DFT results

Task: estimate the DFT (r2SCAN) result for tetragonal Mn2N [P4_2/mnm, tetragonal].
Answer: ε1 at 633 nm 6.6 and Im(ε) at 633 nm 18

Task: estimate the r²SCAN+rVV10 result for monoclinic Ba4GeSeBr2 [P2/m, monoclinic].
Answer: ε1 at 633 nm 5.2 and Im(ε) at 633 nm 3.3

Task: estimate the DFT (r2SCAN) result for trigonal YMgZn2Ga2 [P-3m1, trigonal].
Answer: ε1 at 633 nm 5.4 and Im(ε) at 633 nm 24

Task: estimate the DFT (r2SCAN) result for inverse Heusler Fe2CoGa.
Answer: ε1 at 633 nm -3.0 and Im(ε) at 633 nm 23

Q: What does DFT (r2SCAN) give for hexagonal Nb2PdAl3 [P6_3/mmc, hexagonal]?
A: The ε1 at 633 nm is 2.9 and the Im(ε) at 633 nm is 23.

Q: What does DFT (r2SCAN) give for tetragonal AgAuZn5 [P4/mmm, tetragonal]?
A: The ε1 at 633 nm is -28 and the Im(ε) at 633 nm is 21.

Q: What does DFT (r2SCAN) give for orthorhombic Sc3Cu4Ge4 [Immm, orthorhombic]?
A: The ε1 at 633 nm is 9.4 and the Im(ε) at 633 nm is 22.

Task: estimate the DFT (r2SCAN) result for orthorhombic MoNi2Rh [Pnma, orthorhombic].
Answer: ε1 at 633 nm 8.5 and Im(ε) at 633 nm 50

Task: estimate the DFT (r2SCAN) result for orthorhombic Ni5RhIn3Sn3 [Pmm2, orthorhombic].
Answer: ε1 at 633 nm -6.2 and Im(ε) at 633 nm 13

Q: What does DFT (r2SCAN) give for hexagonal ordered Hf0.75Zr0.25N [P6_3/mmc, hexagonal]?
A: The ε1 at 633 nm is -14 and the Im(ε) at 633 nm is 11.

Q: What does r²SCAN+rVV10 give for monoclinic ordered Sr0.5Ca0.5YSe2 [P2/m, monoclinic]?
A: The ε1 at 633 nm is -0.08 and the Im(ε) at 633 nm is 1.4.

Q: What does DFT (r2SCAN) give for hexagonal YHg2 [P6/mmm, hexagonal]?
A: The ε1 at 633 nm is -3.5 and the Im(ε) at 633 nm is 18.

Task: estimate the r²SCAN+rVV10 result for rhombohedral AgPd3Te6 [R3, rhombohedral].
Answer: ε1 at 633 nm -8.9 and Im(ε) at 633 nm 23

Q: What does DFT (r2SCAN) give for Mg4Hf [I4/mmm]?
A: The ε1 at 633 nm is -11 and the Im(ε) at 633 nm is 27.

Q: What does DFT (r2SCAN) give for MgPtCu2 [I-4m2]?
A: The ε1 at 633 nm is -10 and the Im(ε) at 633 nm is 17.

Q: What does DFT (r2SCAN) give for orthorhombic LaPdZn2 [Cmcm, orthorhombic]?
A: The ε1 at 633 nm is -0.69 and the Im(ε) at 633 nm is 23.